Simulation summary

pyrite-type MgSe2 was studied in HSE06, where its theoretical least direct gap equals 2.87 eV and its theoretical band gap with spin-orbit coupling equals 2.63 eV.

Within r2SCAN, rhombohedral RbK3(NO3)4 (R32) is found to have a field gradient Vzz (Rb) of -2.14 ×10²¹ V/m², a field gradient's asymmetry (Rb) of 0.00, a quadrupole coupling size (Rb) of 6.92 MHz, a highest NQR line (Rb) of 3.46 MHz, a field gradient Vzz (K) of -0.32 ×10²¹ V/m² and a field gradient's asymmetry (K) of 0.27.

tetragonal La2CoPtN (P4/mmm) was studied in r2SCAN, where its electrons per atom (filled shells, Pt 5d) equals 9.0, its band centre from the Fermi level (filled shells, Pt 5d) equals -3.18 eV, its electrons per atom (filled shells, N 2p) equals 4.1 and its band centre from the Fermi level (filled shells, N 2p) equals -4.15 eV.

Within HSE06+SOC, p-type carriers in rhombohedral CuRhS2 (R-3m) is found to have a highest power factor over relaxation time (300 K) of 19 ×10¹⁰ W/(m K² s), a highest power factor over relaxation time (600 K) of 45 ×10¹⁰ W/(m K² s) and a highest power factor over relaxation time (900 K) of 70 ×10¹⁰ W/(m K² s).

monoclinic Pb4Zn2Se3Te3 (C2/m) was studied in PBEsol, where its energy of formation equals -0.33 eV/atom.

Within r2SCAN+rVV10 with HSE06 band edges, a Pm-3m PrMg(111)/R-3c GaF3(0001) stack (remark: this method failed a lab check: a barrier's change between two metals on one substrate; 4f levels left out) is found to have an electron barrier of 0.35 eV and a hole barrier of 7.42 eV.

Within DD-RSH-CAM, carbon on the oxygen site (CO) in A-type Y2O3 (P-3m1) (1a position with (x, y, z) = (0, 0, 0)) (remark: further charges may be stable) is found to have a transition level above valence band (+4/+3) of 3.47 eV, a transition level below conduction band (+4/+3) of 3.54 eV, a transition level above valence band (+3/+2) of 3.52 eV, a transition level below conduction band (+3/+2) of 3.50 eV, a transition level above valence band (+2/+1) of 3.65 eV and a transition level below conduction band (+2/+1) of 3.37 eV.

orthorhombic Mn2Fe3Al3 (Pmmm) was studied in PBEsol+DMFT, where its theoretical band gap equals 0.00 eV.

Ti2NbGe3 (P-6m2) was studied in PBEsol, where its phonon-limited resistivity at 300 K equals 27.5 μΩ cm.

Within r2SCAN+rVV10, rhombohedral NiAu2Bi4 (R-3m) is found to have an absorption of a small sphere in water (400 to 700 nm) of 12 μm²/μm³ and an absorption of a small sphere in water (700 to 1350 nm) of 3.0 μm²/μm³.

Within r2SCAN+rVV10, triclinic C24H18Cl2N2PdS2 (P-1) is found to have a mean electron mass of 9.40 m_e.

Within r2SCAN, tetragonal YZrIr2Al (I-4m2) (ε_[001] = +1.2%, uniaxial) is found to have a volume of 19.9 Å³/atom.

Within r2SCAN, orthorhombic VNiRuIr (Pmmm) is found to have a resistivity times mean free path along worst axis of 12.4 ×10⁻¹⁶ Ω m².

Within r2SCAN, tetragonal BaZn2Ge2 (P4/nmm) is found to have a mean Bader basin volume (Ba) of 25.4 Å³, a mean Bader basin volume (Zn) of 16.8 Å³ and a mean Bader basin volume (Ge) of 24.4 Å³.

Within MS-PBEl, orthorhombic Fe5Ga (Cmmm) is found to have a net moment of 2.05 μB/atom.

tetragonal Ni3Ga (I4/mmm) was studied in r2SCAN, where its interband ε2 (0.5 eV) equals 39, its interband ε2 (0.75 eV) equals 43, its interband ε2 (1 eV) equals 46, its interband ε2 (1.25 eV) equals 43, its interband ε2 (1.5 eV) equals 32 and its interband ε2 (2 eV) equals 19.

Within r2SCAN, PbRu(PO4)2 (C2/m) is found to have a mean Bader basin volume (Pb) of 21.9 Å³, a mean Bader basin volume (Ru) of 10.5 Å³, a mean Bader basin volume (P) of 2.9 Å³ and a mean Bader basin volume (O) of 14.6 Å³.

Within r2SCAN, monoclinic Y3CoGa3 (C2/m) is found to have a states at the Fermi level of 0.59 per eV per atom.

Within r2SCAN, tetragonal La2MgS4 (I-42d) is found to have a theoretical least direct gap of 2.53 eV.

La2GaSn2 (C2/m) was studied in r2SCAN, where its plasma frequency equals 1.43 eV, its rms Fermi velocity equals 3.70 ×10⁵ m/s, its resistivity times mean free path equals 94.0 ×10⁻¹⁶ Ω m², its lowest plasma frequency equals 1.19 eV, its highest plasma frequency equals 1.55 eV and its resistivity times mean free path along best axis equals 77.9 ×10⁻¹⁶ Ω m².

tetragonal Sc2ZrCo (P4/mmm) was studied in r2SCAN, where its states at the Fermi level per eV per atom of its element (Sc 3d) equals 0.44, its states at the Fermi level per eV per atom of its element (Zr 4d) equals 0.98 and its states at the Fermi level per eV per atom of its element (Co 3d) equals 0.19.

Within r2SCAN, Ta2Ga (I4/mcm) is found to have a volume of 16.8 Å³/atom.

monoclinic TaNi2Te3 (P21/m) was studied in r2SCAN+rVV10, where its reflectance (450 nm) equals 44 %, its reflectance (550 nm) equals 41 %, its reflectance (633 nm) equals 43 % and its reflectance (650 nm) equals 43 %.

a Fd-3m Si(111)/P63/m Si3N4(0001) junction was studied in r2SCAN+rVV10, where its shortest distance across equals 1.84 Å.

tetragonal MgAgSn2 (P4/mmm) was studied in r2SCAN, where its colour CIELAB (L*) equals 89, its colour CIELAB (a*) equals -5, its colour CIELAB (b*) equals 0.00 and its colour CIELAB (C*) equals 5.

Within r2SCAN, NbPd2Pt3 (P21/m) is found to have a volume of 15.4 Å³/atom.

The XPS Ti 2p signal of triclinic Sc3TiO6 (P-1) (reference: titanium, in space group 194) was studied in r2SCAN, where its initial state part of the shift equals 1.04 eV.

Within r2SCAN+rVV10 with HSE06 band edges, the P3121 GaPO4(0001)/Fd-3m Si(111) interface is found to have a valence offset (film less substrate) of -4.32 eV and a conduction offset (film less substrate) of 1.28 eV.

Within r2SCAN, tetragonal BaCuIn6 (P4/mmm) is found to have a states at the Fermi level per eV per atom of its element (Ba 5d) of 0.31, a states at the Fermi level per eV per atom of its element (Cu 3d) of 0.049, a states at the Fermi level per eV per atom of its element (In 5s) of 0.050 and a states at the Fermi level per eV per atom of its element (In 5p) of 0.20.

Within r2SCAN, orthorhombic MnNp3S6 (Cmc21) is found to have a theoretical least direct gap of 0.39 eV and a theoretical band gap with spin-orbit coupling of 0.17 eV.

tetragonal Co3Ga2Al (P4/mmm) was studied in r2SCAN, where its lowest optical phonon at the zone centre (negative if imaginary) equals 138.1 cm⁻¹.

Within r2SCAN+rVV10, amorphous C-H-Si (11 at.% H and 5 at.% Si, balance C, density 2.723 g/cm³) (remark: a learned potential made the glass) is found to have a Cahill-Pohl minimum thermal conductivity at 300 K of 1.9 W/(m K), a Cahill-Pohl minimum thermal conductivity at high temperature of 4.3 W/(m K), a longitudinal speed of sound of 13.2 km/s and a transverse speed of sound of 7.80 km/s.